Calculated properties

We ran DFT-r2SCAN on a (001)-oriented Cu₂HgSiTe₂Se₂ surface (Fmm2, No. 42) and found that its surface energy is 0.30 J m-2.
When the (110) surface of Mg2GeSiN4 (Pmn21) (8.4 Å film) is calculated with LDA (VWN) (remark: doubtful: it includes the strain energy of another functional's geometry), the surface energy is 1.77 J m-2.
We ran DFT-r2SCAN on the (01-12) surface of Y3NiRh2 (P-3m1) (no spin) and found that its surface energy is 1.29 J m-2.
When a (101̄0)-oriented ZrRu₂ surface (P6₃/mmc, No. 194) is calculated with DFT-r2SCAN, the surface energy is 2.64 J m-2.
We ran r2SCAN+rVV10 on a (110)-oriented Nb₅SiSb₂ surface (I4/mcm, No. 140) and found that its surface energy is 1.75 J m-2.
When the (110) surface of BaPbLa2Ga2O8 (P21) is calculated with DFT-r2SCAN, the surface energy is 0.88 J m-2.
When a (010)-oriented LaPdIn₂ surface (Cmcm, No. 63) (La termination above 2 In) is calculated with DFT-r2SCAN, the surface energy is 0.84 J m-2.
We ran DFT-r2SCAN on a (211)-oriented chalcopyrite ZnGeP₂ surface (I4̄2d, No. 122) and found that its surface energy is 0.97 J m-2.
We ran DFT-r2SCAN on the (001) surface of YCuSb2 (P4/nmm) and found that its surface energy is 0.69 J m-2.
When the (110) surface of A15 Mo3Al (Pm-3n) is calculated with DFT-r2SCAN, the surface energy is 3.05 J m-2.
When a (101̄)-oriented Tl₃BSe₃ surface (P2₁/m, No. 11) is calculated with DFT-r2SCAN, the surface energy is 0.14 J m-2.
When a (100)-oriented TaV₂Co₅ surface (I4/mmm, No. 139) (9.0 Å film) is calculated with DFT-r2SCAN (remark: doubtful: it includes the strain energy of another functional's geometry), the surface energy is 3.17 J m-2.
When a (001)-oriented InCl₃ surface (C2/m, No. 12) is calculated with DFT-r2SCAN, the surface energy is 0.02 J m-2.
When a (101̄0)-oriented La₂Cu₃Si surface (P6₃/mmc, No. 194) (14.3 Å film) is calculated with vdW-DF-cx (remark: doubtful: it includes the strain energy of another functional's geometry), the surface energy is 1.45 J m-2.
We ran DFT-r2SCAN on a (031)-oriented Cr₅C₄N surface (Amm2, No. 38) (no spin) and found that its surface energy is 3.63 J m-2.
We ran DFT-r2SCAN on a (101̄1)-oriented AcRh₆Sn₄ surface (P6̄m2, No. 187) and found that its surface energy is 1.46 J m-2.
When the (102) surface of Mn2FeGa3 (P4/mmm) is calculated with DFT-r2SCAN, the surface energy is 1.24 J m-2.
When the (111) surface of NaGaSiO4 (Pna21) is calculated with DFT-r2SCAN (remark: may be polar), the surface energy is 1.45 J m-2.
We ran DFT-r2SCAN on the (010) surface of NaSrScMoO6 (Pc) and found that its surface energy is 1.14 J m-2.
When a (001)-oriented ordered Mg₀.₂₅Cd₀.₇₅Te surface (Amm2, No. 38) is calculated with r2SCAN+rVV10, the surface energy is 0.46 J m-2.
When a (001)-oriented Rb₂WO₄ surface (C2/m, No. 12) (O termination above O and Rb) is calculated with DFT-r2SCAN, the surface energy is 0.21 J m-2.
When a (106)-oriented Li₁₅Mn₄O(PO₄)₃P₄ surface (P4̄2m, No. 111) is calculated with DFT-r2SCAN (remark: may be polar), the surface energy is 0.94 J m-2.
We ran DFT-r2SCAN on a (100)-oriented PbCdUO₆ surface (Cmmm, No. 65) and found that its surface energy is 0.38 J m-2.
When a (213)-oriented scheelite-type PrAsO₄ surface is calculated with DFT-r2SCAN, the surface energy is 1.15 J m-2.